Calculated properties

DFT-PBEsol predicts that SnCd3SSe3 (R3m) has a lowest ω_opt(Γ) (< 0 if imaginary) of 49.95 cm-1.

DFT (r2SCAN) gives AlGe5Ni4Pt2 (I4/mmm) a lowest ω_opt(Γ) (< 0 if imaginary) of -32.78 cm-1.

PET-OMat-S (machine-learned potential) gives Co7Cu5 (P3m1) a lowest ω_opt(Γ) (< 0 if imaginary) of 30.86 cm-1.

PET-OMat-S (machine-learned potential) gives TaV2Si6 (C222) a lowest ω_opt(Γ) (< 0 if imaginary) of 137.2 cm-1.

hybrid DFT (HSE06) predicts that NiOSc2 (R3m) has a lowest ω_opt(Γ) (< 0 if imaginary) of 145.6 cm-1.

r2SCAN+D3(BJ)-ATM predicts that B6PSb5 (P31m) (sheared by +4.5% between the [11-20] and [0001] axes) has a lowest ω_opt(Γ) (< 0 if imaginary) of 103.2 cm-1.

HISS gives PtAg3 (Pm-3m) a lowest ω_opt(Γ) (< 0 if imaginary) of 113.2 cm-1.

DFT (r2SCAN) predicts that CdHg3SeTe3 (Amm2) has a lowest ω_opt(Γ) (< 0 if imaginary) of 14.53 cm-1.